Simulation summary

[DFT (PBEsol)] ZnCN2 (space group I-42d): conventional cell volume (32 atoms) = 416.4 Å³
[r2SCAN+U] monoclinic FeSi3O8 (space group P2): conventional cell volume (12 atoms) = 186.0 Å³, volume per atom = 15.50 Å³
[DFT (PBEsol)] Na2MgC2O6 (space group R-3): conventional cell volume (hexagonal axes) = 344.8 Å³, number of formula units Z = 3, volume per atom = 10.45 Å³
[MACE-MPA-0 (machine-learned potential)] Ga5Al3N8 (space group Cm): conventional cell volume = 362.0 Å³, number of formula units Z = 2
[r2SCAN meta-GGA] cubic InZr3 (space group Pm-3m): conventional cell volume = 89.04 Å³, number of formula units Z = 1
[DFT (PBEsol)] orthorhombic LaRbAs (space group Imm2): conventional cell volume = 385.4 Å³, number of atoms in the cell = 12, volume per atom = 32.11 Å³
[PET-OMAD-S+D3(BJ) (machine-learned potential)] trigonal AlSCl (space group P3m1): conventional cell volume = 66.02 Å³, number of formula units Z = 1
[DFT (PBEsol)] B1 HfN: conventional cell volume = 90.93 Å³, number of formula units Z = 4
[DFT-LDA] tetragonal TiZrPb2O6 (space group P4mm): conventional cell volume (10 atoms) = 131.3 Å³, volume per atom = 13.13 Å³
[DFT-LDA] Ni5AsTe2 (space group I4/mmm): conventional cell volume = 243.5 Å³, number of formula units Z = 2
[HSE06 hybrid DFT] tetragonal Cd2SSe (space group I-42d): conventional cell volume (16 atoms) = 434.8 Å³
[DFT (PBEsol)] orthorhombic Zr3SiP (space group Cmcm): conventional cell volume = 383.8 Å³, number of formula units Z = 4, volume per atom = 19.19 Å³